Simulation summary

Formula & Space group & Case & Functional & Result & lab value \\
\hline
YPd$_2$Al$_3$ & P6/mmm, #191 & - & HSE & lowest optical phonon at the zone centre (negative if imaginary) 126.1 cm⁻¹ & - \\
Li$_2$TiF$_6$ & P-31m, #162 & - & PET-MAD-S 1.6+D3(BJ) (machine-learned potential) & lowest optical phonon at the zone centre (negative if imaginary) 177.8 cm⁻¹ & - \\
PF$_5$ & P6$_3$/mmc, #194 & pressure: 0.5 GPa & r2SCAN+D3(BJ) & lowest optical phonon at the zone centre (negative if imaginary) 45.41 cm⁻¹ & - \\
ferroelectric LiNbO$_3$ & - & [0001] axis strained uniaxially by +2.4% & r²SCAN & lowest optical phonon at the zone centre (negative if imaginary) 157.2 cm⁻¹; mean lattice thermal conductivity at 300 K 4.243 W/(m K); lattice thermal conductivity across the c axis at 300 K 3.790 W/(m K); lattice thermal conductivity along the c axis at 300 K 5.147 W/(m K); mean lattice thermal conductivity at 300 K with a single isotope of each element 4.249 W/(m K) & unstrained LiNbO3 (R3c): thermal conductivity = 4.6 W/(m K), thermal conductivity = 4.5 W/(m K) (single crystal, in the basal plane, 300 K), thermal conductivity = 4.4 W/(m K) (single crystal, along c, 300 K) \\
CsSnH & Ama2, #40 & - & PET-OMAD-S (machine-learned potential) & lowest optical phonon at the zone centre (negative if imaginary) 40.64 cm⁻¹ & - \\
MoAu$_2$ & Fd-3m, #227 & - & PET-OMat-S (machine-learned potential) & lowest optical phonon at the zone centre (negative if imaginary) -48.60 cm⁻¹ & - \\
KTl$_2$InBr$_4$ & P2/m, #10 & biaxial ε$_∥$ = -0.8%, (100) plane & r²SCAN & lowest optical phonon at the zone centre (negative if imaginary) 14.36 cm⁻¹; mean electronic relative permittivity 4.212; long-wavelength refractive index (mean over directions) 2.052 & - \\
zinc-blende CdSe & F-43m & -3% uniaxial strain along [110] & GGA-PBEsol & lowest optical phonon at the zone centre (negative if imaginary) 166.8 cm⁻¹ & - \\
CdSnGePAs & P1, #1 & - & PET-MAD-S 1.6 (machine-learned potential) & lowest optical phonon at the zone centre (negative if imaginary) 44.60 cm⁻¹ & - \\
AuGaI4 & I-4 & - & r²SCAN & lowest optical phonon at the zone centre (negative if imaginary) 17.09 cm⁻¹ & - \\
ordered In$_{0.25}$Ga$_{0.75}$P$_{0.25}$Sb$_{0.75}$ & P3m1, #156 & under uniaxial strain of -3% in the [1-100] direction, other dimensions fixed & GGA-PBEsol & lowest optical phonon at the zone centre (negative if imaginary) 26.92 cm⁻¹ & - \\
zinc-blende Si$_{0.5}$Ge$_{0.5}$ & F-43m, #216 & biaxial ε$_∥$ = +2.4%, (110) plane & GGA-PBEsol & lowest optical phonon at the zone centre (negative if imaginary) 384.0 cm⁻¹; mean lattice thermal conductivity at 300 K 95.17 W/(m K); mean lattice thermal conductivity at 300 K with a single isotope of each element 134.2 W/(m K) & - \\